First-principles data

Crystal & Space group & Case & Method & Remark & Result \\
\hline
As2TeSe2 & R3m & electrons & HSE06 + SOC & - & highest power factor over relaxation time (300 K) 21 ×10¹⁰ W/(m K² s); highest power factor over relaxation time (600 K) 62 ×10¹⁰ W/(m K² s); highest power factor over relaxation time (900 K) 110 ×10¹⁰ W/(m K² s) \\
hexagonal CaAs2O6 & P63/mcm, #193 & - & HSE06 hybrid DFT & - & calculated band gap 5.7 eV \\
Ca2ZrVO6 & P21/c & - & r²SCAN+U & - & hole mass (at 20° from [101]) 5.2 m_e; hole mass (at 15° from [10−1]) 7.2 m_e; hole mass (along b) 8.8 m_e \\
orthorhombic Cs2MnTiS4 & Fddd, #70 & - & r²SCAN+rVV10 & - & nearest neighbours (Ti–S) 2.27 Å; nearest neighbours (Mn–S) 2.37 Å; nearest neighbours (Cs–S) 3.62 Å \\
tetragonal TiTa2Ge2 & P4/mbm, #127 & - & r2SCAN meta-GGA & - & mean Bader basin volume (Ti) 11.2 Å³; mean Bader basin volume (Ta) 16.7 Å³; mean Bader basin volume (Ge) 18.3 Å³ \\
monoclinic Ba2Ca2Ni3C5 & C2/m, #12 & - & r2SCAN meta-GGA & - & interband ε2 (0.5 eV) 13; interband ε2 (0.75 eV) 15; interband ε2 (1 eV) 18; interband ε2 (1.25 eV) 12; interband ε2 (1.5 eV) 10; interband ε2 (2 eV) 8.8 \\
BaTb2ZnO5 & Pnma & - & r2SCAN meta-GGA & - & strongest Raman line 411 cm-1; mean electronic permittivity 4.25 \\
orthorhombic Pd2As & Cmc21, #36 & valence-band holes & r²SCAN + SOC & The undoped crystal's own electrons and holes change the coefficient by 10 μV/K or more up to 10²¹ per cm³ at 300 K, up to 10²¹ at 600 K and up to 10²¹ at 900 K, and the second set's often at heavier doping and lower temperature too. Those values, of which some even have their sign reversed, hang on the overlap, and on giving electrons and holes the same relaxation time. r2SCAN can close a real gap. HSE06 gives these bands no gap & Seebeck coefficient at 600 K (doping 1e+18 per cm³) -4 μV/K; Seebeck coefficient at 600 K (doping 1e+19 per cm³) -4 μV/K; Seebeck coefficient at 600 K (doping 1e+20 per cm³) -4 μV/K; Seebeck coefficient at 600 K (doping 1e+21 per cm³) 2 μV/K \\